DFT results

Na₅NiO₂(CO₃) in Pmm2 by r²SCAN+U -> mean Ni spin moment together with the spin it induces in its surroundings 1 μB
NiRhIrPd in P4mm by r²SCAN -> mean Ni spin moment together with the spin it induces in its surroundings 0.97 μB, mean Rh spin moment together with the spin it induces in its surroundings 0.35 μB
V₃MnAl₂ intermetallic in P4mm by r²SCAN -> mean Mn spin moment together with the spin it induces in its surroundings 2.96 μB
yttrium copper oxide (YCu₃O₄) in Pm3̄n by r²SCAN -> mean Cu spin moment together with the spin it induces in its surroundings 0.66 μB
rubidium lithium osmium oxide (RbLiOs₂O₈) in C2/m by r²SCAN -> mean Os spin moment together with the spin it induces in its surroundings 1 μB
CrVO₂Br₂ in Pmm2 by r²SCAN+U+rVV10 -> mean Cr spin moment together with the spin it induces in its surroundings 3 μB, mean V spin moment together with the spin it induces in its surroundings 2 μB
Co₂(SeO₃)F₂ in Pnma by r²SCAN+U -> mean Co spin moment together with the spin it induces in its surroundings 3 μB
samarium manganese gallium sulfide (Sm₃MnGaS₇) in P6₃ by r²SCAN -> mean Mn spin moment together with the spin it induces in its surroundings 4.92 μB
L10 VPt by r²SCAN (remark: With all its spins parallel, the crystal lies 43 meV per spin above this order in r2SCAN, which is far less than in the model. So its spins don't follow the model, and none of these values can be relied on) -> mean V spin moment together with the spin it induces in its surroundings 1.03 μB
cesium rubidium cobalt bromide (CsRbCoBr₄) in P2₁/m by r²SCAN+U+rVV10 -> mean Co spin moment together with the spin it induces in its surroundings 3 μB
Zr₄MnRu₃ intermetallic in P4/mmm by r²SCAN -> mean Mn spin moment together with the spin it induces in its surroundings 2.03 μB
potassium thallium iron bromide (KTlFe₂Br₈) in P1̄ by r²SCAN+U+rVV10 -> mean Fe spin moment together with the spin it induces in its surroundings 5 μB